Simulation summary

compound, symmetry, functional, remark, cell volume [Å³], number of formula units Z
Pb7O4(BO3)Br3, No. 15, revPBE, it relaxed far from the starting structure, 3629, 8